Simulation summary

crystal	space group	functional	remark	result
HgCu2GeSe2S2	Fmm2	r²SCAN + spin-orbit coupling	The undoped crystal's own electrons and holes change the coefficient by 10 μV/K or more up to 10¹⁸ per cm³ at 300 K, up to 10¹⁹ at 600 K and up to 10²⁰ at 900 K, and the second set's often at heavier doping and lower temperature too. Those values, of which some even have their sign reversed, hang on the gap, and on giving electrons and holes the same relaxation time. r2SCAN usually makes a gap too narrow. HSE06 gives these bands a gap of 0.81 eV	intrinsic σ/τ at 300 K 0.036 ×10¹⁸ per Ω m s; intrinsic σ/τ at 600 K 0.60 ×10¹⁸ per Ω m s; intrinsic σ/τ at 900 K 1.9 ×10¹⁸ per Ω m s
RuFeTe4	P2/m	r²SCAN + spin-orbit coupling	The undoped crystal's own electrons and holes change the coefficient by 10 μV/K or more up to 10¹⁹ per cm³ at 600 K and up to 10²⁰ at 900 K, and the second set's often at heavier doping and lower temperature too. Those values hang on the gap, and on giving electrons and holes the same relaxation time. r2SCAN usually makes a gap too narrow	smallest principal value of intrinsic σ/τ at 300 K 0.00072 ×10¹⁸ per Ω m s; smallest principal value of intrinsic σ/τ at 600 K 0.11 ×10¹⁸ per Ω m s; smallest principal value of intrinsic σ/τ at 900 K 0.80 ×10¹⁸ per Ω m s
ScCuBaTe3	Cmcm	HSE06 + spin-orbit coupling	-	undoped electrical conductivity over relaxation time along the a axis at 300 K 1.6e-05 ×10¹⁸ per Ω m s; undoped electrical conductivity over relaxation time along the a axis at 600 K 0.014 ×10¹⁸ per Ω m s; undoped electrical conductivity over relaxation time along the a axis at 900 K 0.18 ×10¹⁸ per Ω m s; undoped electrical conductivity over relaxation time along the b axis at 300 K 5.1e-06 ×10¹⁸ per Ω m s; undoped electrical conductivity over relaxation time along the b axis at 600 K 0.0048 ×10¹⁸ per Ω m s; undoped electrical conductivity over relaxation time along the b axis at 900 K 0.063 ×10¹⁸ per Ω m s
low-temperature monoclinic BaBiO3	P21/c	r²SCAN + spin-orbit coupling	The undoped crystal's own electrons and holes change the coefficient by 10 μV/K or more up to 10¹⁸ per cm³ at 300 K, up to 10²⁰ at 600 K and up to 10²⁰ at 900 K, and the second set's often at heavier doping and lower temperature too. Those values, of which some even have their sign reversed, hang on the gap, and on giving electrons and holes the same relaxation time. r2SCAN usually makes a gap too narrow. HSE06 gives these bands a gap of 0.60 eV	smallest principal value of intrinsic σ/τ at 300 K 0.031 ×10¹⁸ per Ω m s; smallest principal value of intrinsic σ/τ at 600 K 0.88 ×10¹⁸ per Ω m s; smallest principal value of intrinsic σ/τ at 900 K 3.4 ×10¹⁸ per Ω m s
YPSe4	P-1	r²SCAN + spin-orbit coupling	-	intrinsic electrical conductivity in the most conductive direction divided by the relaxation time at 900 K 0.0024 ×10¹⁸ per Ω m s; undoped conductivity-to-relaxation-time ratio in the second most conductive principal direction at 900 K 0.0011 ×10¹⁸ per Ω m s; smallest principal value of intrinsic σ/τ at 900 K 0.00042 ×10¹⁸ per Ω m s
Pt3PdSe8	R-3m	r²SCAN + spin-orbit coupling	The undoped crystal's own electrons and holes change the coefficient by 10 μV/K or more up to 10²⁰ per cm³ at 300 K, up to 10²⁰ at 600 K and up to 10²¹ at 900 K, and the second set's often at heavier doping and lower temperature too. Those values, of which some even have their sign reversed, hang on the overlap, and on giving electrons and holes the same relaxation time. r2SCAN can close a real gap. HSE06 gives these bands a gap of 0.06 eV	undoped electrical conductivity over relaxation time along the a axis at 300 K 6.7 ×10¹⁸ per Ω m s; undoped electrical conductivity over relaxation time along the a axis at 600 K 11 ×10¹⁸ per Ω m s; undoped electrical conductivity over relaxation time along the a axis at 900 K 17 ×10¹⁸ per Ω m s; c-axis electrical conductivity per relaxation time σ/τ of the undoped material at 300 K 9.9 ×10¹⁸ per Ω m s; c-axis electrical conductivity per relaxation time σ/τ of the undoped material at 600 K 14 ×10¹⁸ per Ω m s; c-axis electrical conductivity per relaxation time σ/τ of the undoped material at 900 K 18 ×10¹⁸ per Ω m s
Sc2YN3	P-3m1	HSE06 + spin-orbit coupling	-	intrinsic σ/τ at 600 K 0.0011 ×10¹⁸ per Ω m s; intrinsic σ/τ at 900 K 0.042 ×10¹⁸ per Ω m s
SrAg2SnSe2S2	C2	r²SCAN + spin-orbit coupling	The undoped crystal's own electrons and holes change the coefficient by 10 μV/K or more up to 10¹⁸ per cm³ at 600 K and up to 10¹⁹ at 900 K, and the second set's often at heavier doping and lower temperature too. Those values hang on the gap, and on giving electrons and holes the same relaxation time. r2SCAN usually makes a gap too narrow. HSE06 gives these bands a gap of 0.83 eV	intrinsic σ/τ at 300 K 0.00075 ×10¹⁸ per Ω m s; intrinsic σ/τ at 600 K 0.072 ×10¹⁸ per Ω m s; intrinsic σ/τ at 900 K 0.41 ×10¹⁸ per Ω m s